First-principles data

Calculations on Zr4Re2N (space group Fd-3m) with r2SCAN yield a ⟨V_Bader⟩(Zr) of 14.2 Å³, a ⟨V_Bader⟩(Re) of 25.3 Å³ and a ⟨V_Bader⟩(N) of 12.6 Å³.

With r2SCAN + spin-orbit coupling, we obtain for electrons in La4Ge3 (space group I-43d) (remark: The undoped crystal's own electrons and holes change the coefficient by 10 μV/K or more up to 10²⁰ per cm³ at 300 K, up to 10²⁰ at 600 K and up to 10²¹ at 900 K, and the second set's often at heavier doping and lower temperature too. Those values, of which some even have their sign reversed, hang on the overlap, and on giving electrons and holes the same relaxation time. r2SCAN can close a real gap. HSE06 gives these bands no gap) a S at carrier concentration 1e+18 cm⁻³ and T = 600 K of 37 μV K⁻¹, a S at carrier concentration 1e+19 cm⁻³ and T = 600 K of 25 μV K⁻¹, a S at carrier concentration 1e+20 cm⁻³ and T = 600 K of -70 μV K⁻¹ and a S at carrier concentration 1e+21 cm⁻³ and T = 600 K of -121 μV K⁻¹.

Calculations on LaHfNbO6 (space group P-31c) with r2SCAN yield an electric field gradient V_zz at O of 0.92 ×10²¹ V/m², an EFG asymmetry parameter η at the O site of 0.28, a magnitude of e²qQ/h at the O site of 0.567 MHz and a highest zero-field quadrupole resonance frequency of the O nuclei of 0.168 MHz.

Calculations on Fr4CrS4 (space group P42/nmc) with r2SCAN+rVV10 yield an E_f of -1.22 eV atom⁻¹.

With r2SCAN, we obtain for Ba2SrCa (space group Pmmm) an unscreened Drude plasma energy of 2.21 eV, a minimum Drude plasma frequency over polarization directions of 2.06 eV, a lowest-energy plasmon of 7.19 eV, a Q_LSP (−ε′/ε″) at 633 nm of 0.79, an α_s (opaque sample) of 42 % and a T_lum (film thickness 10 nm) of 54 %.

Calculations on VNbCSn (space group P-3m1) with PET-MAD-S 1.6 (machine-learned potential) yield a lowest zone-centre optic mode frequency (negative when imaginary) of 71.65 cm-1.

With DD-r2SCANH, we obtain for PtZr2S3Se3 (space group P3m1) a theoretical E_g^dir of 1.695 eV.

With r2SCAN, we obtain for Ag2CdGeS4 (space group Pna2_1) a ferroelectric switching barrier (upper bound) of 175 meV atom⁻¹ and an energy of the nonpolar reference structure relative to the polar phase of 175 meV atom⁻¹.

With r2SCAN+rVV10 shifted to the HSE06 gap, we obtain for Rb2UPu2Se6 (space group C2/m) a long-wavelength refractive index of 2.37, a high-frequency dielectric constant of 5.61, a real part of the complex refractive index at 589 nm of 2.97, a long-wavelength Δn of 0.459, a birefringence at 589 nm of 1.323 and a lowest photon energy with direct absorption coefficient α_dir ≥ 1 μm⁻¹ of 1.85 eV.

Calculations on Cs3CaCe2S6 (space group C2/m) with r2SCAN+rVV10 yield a number of 5p electrons per cesium atom in filled states of 6.0, a band center ε_5p − E_F of occupied Cs states of -8.98 eV, a number of 5d electrons per cerium atom in filled states of 2.0, a number of 4f electrons per cerium atom in filled states of 1.1, a band center ε_4f − E_F of occupied Ce states of -0.89 eV and a number of 3p electrons per sulfur atom in filled states of 4.9.

Calculations on a (11-2)-oriented Sr2WO5 surface (space group C2/c) (top layer O, then 2 O, 2 O and 2 Sr, from the bulk band edges) with HSE06 yield a surface EA of 2.98 eV.

Calculations on Hg2PbSiP4 (space group I-4) with PET-OMAD-S+D3(BJ) (machine-learned potential) yield a compression modulus of 74 GPa.

Calculations on CaPd3Rh4O12 (space group Im-3) with r2SCAN yield an interband ε_2 at 3 eV of 9.6 and an interband ε_2 at 5 eV of 5.9.

Calculations on Ta3B2 (space group P4/mbm) (+1.5% uniaxial strain along [100]) with PBEsol yield a theoretical energy band gap of 0.00 eV.

Calculations on Mg11HgAs8 (space group C2) with r2SCAN+rVV10 yield a shear modulus G of 29 GPa and a modulus of elasticity of 73 GPa.

Calculations on MnPt(110) (P4/mmm) grown on MnSe(100) (Fm-3m) with r2SCAN+rVV10 yield a shortest interatomic distance across the interface of 2.53 Å and an interface dipole barrier of 0.44 eV.

With r2SCAN, we obtain for ZrAg2 (space group I4/mmm) an electric field gradient V_zz at Zr of 4.55 ×10²¹ V/m², an EFG asymmetry parameter η at the Zr site of 0.00, a magnitude of e²qQ/h at the Zr site of 19.4 MHz, a highest zero-field quadrupole resonance frequency of the Zr nuclei of 5.81 MHz, an electric field gradient V_zz at Ag of -0.06 ×10²¹ V/m² and an EFG asymmetry parameter η at the Ag site of 0.00.

Calculations on CuZrSnS4 (space group Imma) with r2SCAN yield a D(E_F) of 0.30 per eV per atom.

Calculations on La2AuAl7 (space group P4mm) with r2SCAN yield a number of 5d electrons per lanthanum atom in filled states of 2.3, a band center ε_5d − E_F of occupied La states of -2.50 eV, a number of 4f electrons per lanthanum atom in filled states of 0.2, a band center ε_4f − E_F of occupied La states of -1.63 eV, a number of 5d electrons per gold atom in filled states of 9.5 and a band center ε_5d − E_F of occupied Au states of -5.94 eV.

Measurements on La2Te3 (I-43d) find a band gap of 1.4 eV. With HSE06, we obtain for La2Te3 (space group Pnma) a theoretical direct band gap of 0.55 eV, a theoretical E_g^SOC of 0.37 eV and a theoretical minimum direct band gap with spin-orbit coupling of 0.37 eV.

Calculations on Ti3Rh2Cu (space group Cmmm) with r2SCAN yield an unscreened Drude plasma energy of 3.99 eV, a minimum Drude plasma frequency over polarization directions of 3.37 eV, a lowest-energy plasmon of 13.75 eV, a Q_LSP (−ε′/ε″) at 633 nm of 0.06, an α_s (opaque sample) of 42 % and a T_lum (film thickness 10 nm) of 37 %.

With r2SCAN, we obtain for Sc2FeRuRh4B2 (space group P4/mbm) an electric field gradient V_zz at B of 0.10 ×10²¹ V/m², an EFG asymmetry parameter η at the B site of 0.26, a magnitude of e²qQ/h at the B site of 0.095 MHz and a highest zero-field quadrupole resonance frequency of the B nuclei of 0.048 MHz.

With r2SCAN, we obtain for NbPt5Cu (space group P4/mmm) a magnitude of e²qQ/h at the Cu site of 4.90 MHz and a highest zero-field quadrupole resonance frequency of the Cu nuclei of 2.45 MHz.

Calculations on LaZn3Si (space group Fmm2) with HSE06 yield a theoretical energy band gap of 0.00 eV.